[MACE-MPA-0 (machine-learned potential)] fluorite-type CrO2 in Fm-3m: volume of the unit cell (12 atoms) = 115.5 Å³
[rev-vdW-DF2] TiSSe in P3m1: volume of the unit cell (3 atoms) = 61.24 Å³, volume per atom = 20.41 Å³